crystal & space group & theory & result \\
\hline
calcium nickel silicide Ca3Ni7Si2 & R-3m & MACE-MPA-0 (machine-learned potential) & conventional cell volume (hexagonal axes, Z = 3) 539.2 Å³ \\
Sn6SSeTe4 & Cm & GGA-PBEsol & conventional cell volume 782.7 Å³; number of formula units Z 2 \\
hafnium oxide (HfO2) & Pbcn & r²SCAN & conventional cell volume (Z = 4) 145.2 Å³ \\
HgSn2 & Fm-3m & r²SCAN & conventional cell volume 345.2 Å³; number of formula units Z 4 \\